DFT results

## orthorhombic GaNb2Sn3 (Fdd2, no. 43), using the Nb2Sn3Pb cell parameters
HISS+SOC results
mean density of states in a window of roughly ±0.4 eV centred on E_F: 0.362 states/eV per atom

## TiIr4Zn2Ga (P4/mmm)
r2SCAN results
mean density of states in a window of roughly ±0.4 eV centred on E_F: 0.191 states/eV per atom